Computed values

Formula; Symmetry; Method; Result
Ti₆InGe; Amm2; r2SCAN; "quadrupole coupling size (Ge) 9.16 MHz; highest NQR line (Ge) 1.43 MHz"
CsAuI2Br2; P21/c; r2SCAN+rVV10; "quadrupole coupling size (I) 1420 MHz; highest NQR line (I) 424 MHz; field gradient Vzz (Br) 57.7 ×10²¹ V/m²; field gradient's asymmetry (Br) 0.12; quadrupole coupling size (Br) 431 MHz; highest NQR line (Br) 216 MHz"
SrIn₅Al; P4/mmm; r2SCAN; "quadrupole coupling size (Al) 0.495 MHz; highest NQR line (Al) 0.148 MHz"
SbOF₃; Imma; r2SCAN+rVV10; "quadrupole coupling size (O) 8.97 MHz; highest NQR line (O) 2.44 MHz"
K₃Li₂ZnF₈; C2/m; r2SCAN; "quadrupole coupling size (Zn) 6.17 MHz; highest NQR line (Zn) 1.68 MHz"
SrPd₂Bi₂; C2/m; r2SCAN+rVV10; "quadrupole coupling size (Pd) 52.8 MHz; highest NQR line (Pd) 15.5 MHz; field gradient Vzz (Bi) 46.8 ×10²¹ V/m²; field gradient's asymmetry (Bi) 0.16; quadrupole coupling size (Bi) 478 MHz; highest NQR line (Bi) 79.5 MHz"
Li₂SrSiS₄; I-42m; r2SCAN; "quadrupole coupling size (S) 17.4 MHz; highest NQR line (S) 8.75 MHz"
ZrNi₉Zn₂; P4/mmm; r2SCAN; "quadrupole coupling size (Zn) 0.383 MHz; highest NQR line (Zn) 0.115 MHz"
Mn₄InGeC₂; P-6m2; r2SCAN; "quadrupole coupling size (Ge) 59.6 MHz; highest NQR line (Ge) 9.94 MHz; field gradient Vzz (C) 0.65 ×10²¹ V/m²; field gradient's asymmetry (C) 0.00"
CuNiPdO₄; Imma; r2SCAN+U; "quadrupole coupling size (Ni) 7.43 MHz; highest NQR line (Ni) 3.72 MHz"
Ba₂Ag₃GaGe₄; P-4m2; r2SCAN; "quadrupole coupling size (Ga) 13.8 MHz; highest NQR line (Ga) 6.90 MHz"
CaIrPdSi2; I-4m2; r2SCAN; "quadrupole coupling size (Pd) 28.9 MHz; highest NQR line (Pd) 8.66 MHz; field gradient's asymmetry (Si) 0.43"
NaCaAlF₆·H₂O; C2/c; r2SCAN; "quadrupole coupling size (Al) 1.45 MHz; highest NQR line (Al) 0.398 MHz; field gradient Vzz (O) -13.2 ×10²¹ V/m²; field gradient's asymmetry (O) 0.84; quadrupole coupling size (O) 8.19 MHz; highest NQR line (O) 2.22 MHz"
Ba2MgPt3Ga4; P-4m2; r2SCAN; "quadrupole coupling size (Mg) 0.772 MHz; highest NQR line (Mg) 0.232 MHz"
CoNiRhIr; R3m; r2SCAN; "quadrupole coupling size (Ni) 6.42 MHz; highest NQR line (Ni) 3.21 MHz"
TiNbMo; Fmm2; r2SCAN; "quadrupole coupling size (Nb) 4.82 MHz; highest NQR line (Nb) 0.804 MHz; field gradient Vzz (Mo) -6.90 ×10²¹ V/m²; field gradient's asymmetry (Mo) 0.98; quadrupole coupling size (Mo) 3.67 MHz; highest NQR line (Mo) 0.974 MHz"